Simulation summary

Formula, Symmetry, Case, experiment, Method, Result
(10-10) BaSr2Y6O12 surface, P-6, "terminated by 2 O over BaY2, from the bulk band edges", -, r²SCAN, surface electron affinity 2.75 eV
AgSeO3, P-1, "two-dimensional (2D) nanosheet, layer number N = 1", -, LDA, surface electron affinity 6.28 eV
K2GeF6, Fm-3m, "(110) surface, 5.8 Å film", -, HISS, surface electron affinity 1.35 eV
(110) AuAlS2 surface, P2/c, slab thickness = 15.7 Å, -, HSE06, surface electron affinity 4.99 eV
MgZn2O3, Imm2, "(132) surface, ending in MgZn2O3 over MgZn2O3, from the bulk band edges", -, HSE06, surface electron affinity 3.59 eV
SiC, -, "P substituting for Si in a sheet, 6.25% P", -, HSE06, electron affinity 2.45 eV
(001) ordered MgSnAs0.5P1.5 surface, C2, "terminated by half a plane of As over Mg, from the bulk band edges", -, HSE06, surface electron affinity 3.17 eV
CuInSnSe4, I-4, "(100) surface, ending in Se over half a plane of Se and CuInSn, from the bulk band edges", -, HSE06, surface electron affinity 5.05 eV
LaAsTe, Pnma, "(101) surface, ending in LaTe over Te, from the bulk band edges", -, r2SCAN+rVV10, surface electron affinity 3.86 eV
(130) SrBiO2Br surface, Cmcm, "terminated by BiO2Br over Sr, from the bulk band edges", -, HSE06, surface electron affinity 1.56 eV
(011) SrIn2Se4 surface, Fddd, "terminated by 4 Se over In, In and 2 Sr, from the bulk band edges", -, HSE06, surface electron affinity 3.99 eV
(71-1) Ga4SnO8 surface, C2/m, "terminated by Ga4SnO8 over Ga4SnO8, from the bulk band edges", -, r²SCAN, surface electron affinity 5.19 eV
BaNi2V2O8, R-3, "(0001) surface, ending in half a plane of Ba over O, from the bulk band edges", -, r2SCAN+U, surface electron affinity 2.09 eV
Y3IrO6, R-3, "(10-11) surface, ending in half a plane of Ir over O and O, from the bulk band edges", -, HSE06, surface electron affinity 1.68 eV
MgAs2, -, "slab model of the (001) surface, ~8 Å thick, outermost As replaced by Sb", -, LDA, electron affinity 3.80 eV
MgWO4, P2/c, "(22-1) surface, ending in 0.5 O (out of MgWO4) over MgWO3.5 (out of MgWO4) and MgWO4, from the bulk band edges", -, HSE06, surface electron affinity 4.79 eV
(110) C13H9MnNO5 surface, Imma, "terminated by H (out of C2H3) over O, H, C (out of 3 C), 2 C (out of C2H3) and C, from the bulk band edges", -, r2SCAN+rVV10, surface electron affinity 3.51 eV
corundum-type Mg4Ta2O9, P-3c1, "(0001) surface, ending in Mg over 3 O, from the bulk band edges", -, HSE06, surface electron affinity 0.51 eV
Bi2MnSe4, C2/m, "(31-2) surface, ending in Se over Bi, from the bulk band edges", -, r2SCAN+rVV10, surface electron affinity 3.80 eV
Po3Bi2, -, "two-dimensional (2D) nanosheet, bilayer, one layer rotated by 180°, Po over deeper-lying Po", -, TM, electron affinity 4.41 eV
CaTlBr3, P21/m, "sheet, 2 layers", -, rVV10, surface electron affinity 2.89 eV
(10-14) ordered Mg0.5Hg0.5Te surface, R3m, "terminated by half a plane of MgHg over 2 Te, from the bulk band edges", -, r2SCAN+rVV10, surface electron affinity 5.11 eV
lime (calcium oxide), -, "(100) slab, terminated by CaO over CaO, from the bulk band edges", CaO (Fm-3m): surface electron affinity = 1 eV, HSE06, surface electron affinity -0.30 eV
(011) ZnFe2(AsO4)2(OH)2 surface, P2_1/c, "terminated by 0.5 H (out of OH) over half a plane of O, half a plane of Zn, half a plane of O, OH0.5 (out of OH), FeO, H, O, O, As, O, O, O, Fe and O, from the bulk band edges", -, r2SCAN+U, surface electron affinity 4.22 eV